According to r²SCAN, SnGaV4 in P4/mmm has an energy above the ground-state hull of 34 meV atom⁻¹, a cohesive energy of 4.32 eV per atom, a N(EF) of 0.81 per eV per atom, a band value of the electronic specific heat coefficient of 11.46 mJ/(mol K²), a crystal density of 7.13 g/cm³ and a formation enthalpy with spin-orbit coupling of -0.194 eV per atom. At the r²SCAN level, Zn2CuY2 in Immm shows an energy above the ground-state hull of 85 meV atom⁻¹, a cohesive energy of 3.30 eV per atom, a N(EF) of 0.80 per eV per atom, a band value of the electronic specific heat coefficient of 9.45 mJ/(mol K²) and a crystal density of 6.07 g/cm³.